We ran r2SCAN on KBiOF2 (space group P4/nmm) and found that its atomic volume is 16.3 Å³ per atom. When TiNi2Si2 (space group I4/mmm) is calculated with r2SCAN+rVV10 (remark: the magnetic order is undecided), the maximum local magnetic moment is 0.13 Bohr magnetons, the saturation magnetization is 0.07 T, the absolute spin polarisation at the Fermi level is 15 % and the energetic preference for ferromagnetism over the lowest-lying alternative ordering is 1 meV per magnetic atom. We ran r2SCAN+U on KTiF4 (space group P4/mmm) and found that its mass per unit volume is 2.68 g/cc. We ran r2SCAN+rVV10 on CsTi2As2H (space group P4/mmm) and found that its mass per unit volume is 4.82 g/cc, its formation energy ΔEcp relative to the most competing phases is 69 meV per atom, its cohesive energy is 3.96 eV/atom and its density of states at the Fermi level is 0.51 per eV per atom. We ran a learned potential, quasi-harmonic to first order, on a structure that the potential relaxed and DFT didn't on LaB2C2 (space group P4/mbm) and found that its average linear thermal expansion coefficient at 300 K (machine-learning potential) is 5.1 ppm/K, its average coefficient of linear thermal expansion between 300 and 1000 K from a machine-learned interatomic potential is 6.4 ppm/K, its Grüneisen parameter γ at 300 K (MLIP) is 1.16, its (∂P/∂T)_V at 300 K from a machine-learned interatomic potential is 2.39 MPa/K, its lattice thermal expansion coefficient (1/a)(da/dT) at 300 K with an ML potential is 1.3 ppm/K and its αb (300 K, MLIP) is 1.3 ppm/K. We ran r2SCAN+rVV10+SOC on Ag2InGe (space group P4/mmm) and found that its E_f is 0.14 eV/atom. We ran r2SCAN on NaHf4SiSb2 (space group I4/mcm) and found that its atomic volume is 20.4 Å³ per atom. When Ti2ReNi (space group Fm-3m) is calculated with r2SCAN, the mass per unit volume is 9.94 g/cc, the formation energy ΔEcp relative to the most competing phases is 18 meV per atom, the cohesive energy is 5.84 eV/atom and the density of states at the Fermi level is 0.67 per eV per atom.